DFT results

We ran DFT (r2SCAN) on Ti4SnS8 in R-3m and found that its elastic constant C11 is 123 GPa, its elastic constant C12 is 14.5 GPa, its elastic constant C13 is 17.1 GPa, its elastic constant C33 is 54.0 GPa, its elastic constant C44 is 24.4 GPa and its elastic constant C14 is -8.0 GPa.

When Sc2PtZn2 in Cmmm is calculated with DFT (r2SCAN), the reflectivity at 450 nm is 38 %, the reflectivity at 550 nm is 49 %, the reflectivity at 633 nm is 57 % and the reflectivity at 650 nm is 59 %.

We ran r²SCAN+rVV10 on NaCdAlCl6 in P312 and found that its energy above the convex hull is 31 meV per atom, its cohesion energy is 3.33 eV atom⁻¹ and its mass per unit volume is 2.96 g/cm^3.

When rhombohedral LaTi15O24 in R-3 (gap: own, wavelength: 589, thickness: 500) is calculated with r²SCAN+U with independent particles and r²SCAN+U's gap, at long wavelengths, the zero-frequency IPA refractive index n(0) is 2.48 and the long-wavelength birefringence in the independent-particle approximation is 0.113.

When tetragonal Sr2Ni3CuGe4 in P-4m2 is calculated with DFT (r2SCAN), the EFG Vzz (Sr) is 1.67 ×10²¹ V/m², the Sr quadrupolar asymmetry parameter ηQ is 0.34, the abs(CQ) for Sr is 12.3 MHz, the highest-frequency Sr NQR line is 2.03 MHz, the EFG Vzz (Cu) is 1.72 ×10²¹ V/m² and the Cu quadrupolar asymmetry parameter ηQ is 0.00.

We ran hybrid DFT (HSE06) on the complex formed by a zinc vacancy and a hafnium-on-indium substitution in monoclinic IGZO (InGaZnO4) in P2/m (an ordered alloy) and found that its complex binding energy (positive = bound) for Hf_In^{•} + V_Zn′′ -> (Hf_In-V_Zn)′ is 0.92 eV.

We ran hybrid DFT (HSE06) on V_Zn-mediated Mg_Zn diffusion in zincblende zinc sulphide (2- charge state) (remark: this method missed its lab check) and found that its energy barrier for migration in three dimensions is 1.29 eV.

We ran r²SCAN+rVV10 shifted to the HSE06 gap on tetragonal CsAuBr3 perovskite and found that its long-wavelength limit of the optical refractive index n∞ is 3.34, its ε∞ is 11.2, its zero-frequency electronic birefringence Δn(0) is 1.678, its birefringence at a wavelength of 589 nm is 1.213, its photon energy hν at the 1 per micron onset of direct absorption is 0.78 eV and its calculated absorption threshold measured from the band-gap energy is 0.05 eV.

When orthorhombic CoRu5Ir6 in Immm is calculated with DFT (r2SCAN), the Co quadrupolar asymmetry parameter ηQ is 0.38.

We ran DFT (r2SCAN) on orthorhombic YFe4Si in Cmmm and found that its DOS(EF) is 0.50 per eV per atom.

We ran r²SCAN+rVV10 on CaLa5Te8 in I-4 and found that its Ca 3d partial density of states at the Fermi level per eV per Ca atom is 0.21, its La 5d partial density of states at the Fermi level per eV per La atom is 1.02, its La 4f partial density of states at the Fermi level per eV per La atom is 0.31, its Te 5s partial density of states at the Fermi level per eV per Te atom is 0.011 and its Te 5p partial density of states at the Fermi level per eV per Te atom is 0.066.

When monoclinic ordered Mg0.5Cd0.5Te0.25Se0.75 in C2 is calculated with hybrid DFT (HSE06), the calculated energy band gap is 2.38 eV.